With a dielectric-dependent hybrid+SOC, we obtain for the β-(AlxGa1−x)2O3 (x = 0.625)–β-(AlxGa1−x)2O3 (x = 0.25) heterointerface on β-Al0.5Ga1.5O3(001) (remark: this method failed a lab check: barrier for holes) a hole barrier from the first layer into the second of -0.185 eV. With a dielectric-dependent hybrid+SOC, we obtain for the BaHfxSn1−xO3 (x = 0.5)–LaScO3 heterointerface on BaHf0.5Sn0.5O3(001) a hole barrier from the first layer into the second of -0.485 eV, a theoretical first layer's gap of 6.440 eV and a theoretical second layer's gap of 5.989 eV. Calculations on Si/Si0.90625Sn0.09375 on Si0.3Ge0.7(001) with HSE06+SOC yield a hole barrier from the first layer into the second of -0.122 eV and a theoretical first layer's gap of 0.660 eV. With HSE06+SOC, we obtain for the InxAl1−xP (x = 0.6875)–Ge heterointerface on Ge(110) a hole barrier from the first layer into the second of -1.06 eV, a theoretical first layer's gap of 2.00 eV and a theoretical second layer's gap of 0.716 eV. Calculations on the β-Al1.5In0.25Ga0.25O3–β-(AlxGa1−x)2O3 (x = 0.375) heterointerface on β-Al1.5In0.25Ga0.25O3(−201) with a dielectric-dependent hybrid+SOC (remark: this method failed a lab check: barrier for holes) yield a hole barrier from the first layer into the second of -0.012 eV. With a dielectric-dependent hybrid+SOC, we obtain for the NaTaO3–K0.5Na0.5Ta0.5Sb0.5O3 heterointerface on SrTiO3(001) a hole barrier from the first layer into the second of 0.292 eV, a theoretical first layer's gap of 4.452 eV and a theoretical second layer's gap of 5.487 eV. Calculations on the Mg0.125Cd0.125Zn0.75O–MgxZn1−xO (x = 0.3125) heterointerface on ZnO(0001) with HSE06+SOC (remark: this method failed a lab check: barrier for holes) yield a hole barrier from the first layer into the second of 0.173 eV. With a dielectric-dependent hybrid+SOC, we obtain for β-Al0.25Ga1.75O3/β-AlGaO3 on β-Ga2O3(010) (remark: this method failed a lab check: barrier for holes) a hole barrier from the first layer into the second of 0.0517 eV. Calculations on the LaGaO3–LaAlxY1−xO3 (x = 0.75) heterointerface on LaGaO3(001) with a dielectric-dependent hybrid+SOC yield a hole barrier from the first layer into the second of -0.0395 eV, a theoretical first layer's gap of 5.82 eV and a theoretical second layer's gap of 6.36 eV. With HSE06+SOC, we obtain for ZnO/Mg0.375Cd0.125Zn0.5O on ZnO(10−10) (remark: this method failed a lab check: barrier for holes) a hole barrier from the first layer into the second of 0.363 eV. With HSE06+SOC, we obtain for the InxGa1−xAs (x = 0.875)–Al0.5Ga0.5As0.5Sb0.5 heterointerface on In0.375Al0.625As(001) a hole barrier from the first layer into the second of -0.0767 eV and a theoretical first layer's gap of 0.376 eV. With HSE06+SOC, we obtain for In0.5Ga0.5Sb/In0.875Ga0.125As0.375Sb0.625 on In0.25Al0.75Sb(001) (remark: a layer has next to no gap) a hole barrier from the first layer into the second of 0.142 eV and a theoretical first layer's gap of 0.271 eV.